| crystal | space group | system | functional | remark | result |
|---|---|---|---|---|---|
| NaTl2In3Br6 | C2/m | - | r2SCAN+rVV10 | - | field gradient Vzz (Na) 0.65 ×10²¹ V/m²; field gradient's asymmetry (Na) 0.27; quadrupole coupling size (Na) 1.62 MHz; highest NQR line (Na) 0.822 MHz; field gradient Vzz (Tl) -3.69 ×10²¹ V/m²; field gradient's asymmetry (Tl) 0.42 |
| trigonal SrMg₂(PO₄)₂ | P3̄ | - | r²SCAN | - | highest phonon frequency 1263 cm-1; highest longitudinal phonon frequency at gamma 1263 cm-1; mean phonon frequency 473 cm-1; Debye temperature of the mean phonon frequency 908 K; widest phonon gap 274 cm-1; zero point energy 88.0 meV/atom |
| Sr3MgPd8 | R3m | - | r²SCAN | - | resistivity times mean free path along worst axis 18.1 ×10⁻¹⁶ Ω m² |
| trigonal NaIn₂AlCl₆ | P3̄m1 | - | r2SCAN+rVV10 | - | electrons per atom (filled shells, In 5s) 1.9; band centre from the valence band top (filled shells, In 5s) -1.63 eV; electrons per atom (filled shells, In 5p) 0.7; electrons per atom (filled shells, Al 3p) 1.6; electrons per atom (filled shells, Cl 3p) 5.5; band centre from the valence band top (filled shells, Cl 3p) -2.47 eV |
| cubic MgAgAu₂ | Fm3̄m | - | r²SCAN | elastically unstable | elastic constant (C11) 103 GPa; elastic constant (C12) 111 GPa; elastic constant (C44) 54.5 GPa |
| monoclinic YAuRu₂O₆ | Cm | - | r²SCAN | - | volume 13.1 Å³ per atom |
| orthorhombic CuCoF₅ | Immm | - | r2SCAN+U | - | energy above hull 96 meV/atom; density 3.97 g/cm³ |
| rhombohedral La₈GeSb₃Te₄ | R3̄m | - | r2SCAN+rVV10 | - | quadrupole coupling size (Sb) 23.4 MHz; highest NQR line (Sb) 6.73 MHz |
| monoclinic EuPt₂(SO₄)₄ | C2/m | - | HSE06 | - | calculated band gap 0.17 eV |
| tetragonal TiCuAl₆ | P4/mmm | - | PET-OMAD-S (machine-learned potential) | - | lowest optical phonon at the zone centre (negative if imaginary) -92.91 cm⁻¹ |
| rhombohedral ordered Ga₀.₇₅Al₀.₂₅As₀.₇₅Sb₀.₂₅ | R3m | - | LDA | - | volume 23.6 Å³ per atom |
| tetragonal Hf₂VSi₂ | P4/mbm | - | r²SCAN | - | shear modulus 111 GPa; Young's modulus 270 GPa |
| monoclinic Sr₂RhSb₂ | C2/m | - | r2SCAN+rVV10 | - | resistivity times mean free path along worst axis 48.1 ×10⁻¹⁶ Ω m² |
| monoclinic Zr₆Co₂N | P2₁/c | - | r²SCAN | - | mean Bader charge (Zr) 1.06 e; mean Bader charge (Co) -2.23 e; mean Bader charge (N) -1.93 e |
| orthorhombic BeSiO₃ | Ibam | temperature: 300 | Boltzmann equation in the hybrid HSE06 | - | mean lattice thermal conductivity at 300 K by the Boltzmann equation in HSE06 30.60 W/(m K); lattice thermal conductivity in its worst direction at 300 K by the Boltzmann equation in HSE06 26.03 W/(m K); ratio of the best direction's lattice thermal conductivity to the worst's at 300 K by the Boltzmann equation in HSE06 1.43; mean width of the phonons, as a share of their frequency, at 300 K by the Boltzmann equation in HSE06 0.84 %; share of the lattice thermal conductivity that is tunnelling between modes at 300 K by the Boltzmann equation in HSE06 1.66 % |
| MnIr8 | I4/mmm | (100) surface, ending in half a plane of MnIr2 over 3 Ir | r²SCAN | - | outer atoms move out from slab middle (Mn) -0.03 Å; outer atoms move out from slab middle (Ir) -0.19 Å |
| Ir2PtNiAl2 | P4mm | on the lattice of Co2PtNiAl2 | HSE06 | - | density of states within about 0.2 eV of the Fermi level 0.371 states/eV per atom |
| β-manganese dioxide | P4₂/mnm | start: r²SCAN | DFT (r2SCAN) | - | band gap of the r2SCAN run from which G0W0 starts 0.40 eV |
| tetragonal Zr₂RuPt₃Si₄ | P4̄m2 | neutral platinum vacancy (V_Pt) (5-fold site), cell size N_atoms = 30 | r²SCAN | - | mean outward shift of the defect site's first shell of neighbours -0.190 Å; largest shift of a host atom 0.219 Å |
| rhombohedral Ca₄HgSn₂ | R3̄m | - | r²SCAN | - | mean Bader basin volume (Ca) 16.7 Å³; mean Bader basin volume (Hg) 35.1 Å³; mean Bader basin volume (Sn) 58.7 Å³ |
| crystalline Ru₃Nb/a-Al₂O₃, with 7 interfacial O atoms per nm² | - | - | r²SCAN | a learned potential made the glass | work function of the parted electrode 5.315 eV; unrelaxed work of separation 1.961 J/m² |
| monoclinic Mg₄Ag₄Ga₃ | C2/m | - | r²SCAN | - | reflectance (450 nm) 77 %; reflectance (550 nm) 72 %; reflectance (633 nm) 71 %; reflectance (650 nm) 71 % |
| Ag2Cr2TiS6 | P-31m | - | r²SCAN | - | field gradient Vzz (Ag) -2.73 ×10²¹ V/m²; field gradient's asymmetry (Ag) 0.00; field gradient Vzz (Cr) -0.055 ×10²¹ V/m²; field gradient's asymmetry (Cr) 0.01; quadrupole coupling size (Cr) 0.199 MHz; highest NQR line (Cr) 0.099 MHz |
| orthorhombic FrBrF₄ | Immm | - | r2SCAN shifted to the HSE06 gap | - | refractive index at 589 nm (along a) 1.46; refractive index at 589 nm (along b) 1.78; refractive index at 589 nm (along c) 1.79 |